First-principles data

According to PBEsol+DMFT, monoclinic Mn$_5$Mo (C2/m) has an electronic heat capacity coefficient γ of 109.50 mJ/(mol K²).

At the PBEsol+DMFT level, V2Se3Te (R3m) (on the lattice of Mo2Se3Te) shows an electronic heat capacity coefficient γ of 38.964 mJ/(mol K²).

According to PBEsol+DMFT, a (100) film of Lu2Ni2In (about 7 Å thick, with La for the outermost Lu) has an electronic heat capacity coefficient γ of 6.415 mJ/(mol K²).

According to PBEsol+DMFT, RhCu (Pm-3m) has an electronic heat capacity coefficient γ of 15.450 mJ/(mol K²).

At the PBEsol+DMFT level, Mo3VO8 (Pmm2) shows an electronic heat capacity coefficient γ of 82.51 mJ/(mol K²).

According to PBEsol+DMFT, tetragonal CoPtSi (P4/nmm) has an electronic heat capacity coefficient γ of 7.560 mJ/(mol K²).

According to PBEsol+DMFT, orthorhombic MoZrS$_4$ (Pmmn) has an electronic heat capacity coefficient γ of 14.166 mJ/(mol K²).

At the PBEsol+DMFT level, TaRhCoZn (F-43m) shows an electronic heat capacity coefficient γ of 13.164 mJ/(mol K²).

According to PBEsol+DMFT, orthorhombic NbTaHf$_2$Si$_2$ (Immm) has an electronic heat capacity coefficient γ of 6.564 mJ/(mol K²).

At the PBEsol+DMFT level, orthorhombic Ni$_5$Si (Cmmm) shows an electronic heat capacity coefficient γ of 26.550 mJ/(mol K²).

At the PBEsol+DMFT level, hexagonal Fe$_5$Si (P-62m) (ε$_{biax}$ = +1% in the (0001) plane, all other strains zero) shows an electronic heat capacity coefficient γ of 59.316 mJ/(mol K²).

According to PBEsol+DMFT, ScRhInAl4 (P4/mmm) has an electronic heat capacity coefficient γ of 4.760 mJ/(mol K²).

According to PBEsol+DMFT, rhombohedral V$_2$Zr$_2$C$_3$N (R-3m) (in the Ti$_2$V$_2$C$_3$N lattice) has an electronic heat capacity coefficient γ of 8.504 mJ/(mol K²).

At the PBEsol+DMFT level, tetragonal Co$_2$As (I4/mmm) shows an electronic heat capacity coefficient γ of 6.213 mJ/(mol K²).

At the PBEsol+DMFT level, trigonal Sn$_3$V$_2$Se$_{10}$ (P-3m1) (external pressure of 4 GPa) shows an electronic heat capacity coefficient γ of 74.01 mJ/(mol K²).

According to PBEsol+DMFT, orthorhombic Ti$_5$C$_2$N$_3$ (Immm) (ε$_{biax}$ = +3% in the (001) plane, all other strains zero) has an electronic heat capacity coefficient γ of 10.19 mJ/(mol K²).